Calculated properties

[PET-OMAD-S+D3(BJ) (machine-learned potential)] trigonal As₃Ga₂In₄Sb₃ (P3m1): unit cell volume (12 atoms) = 341.9 Å³, volume per atom = 28.50 Å³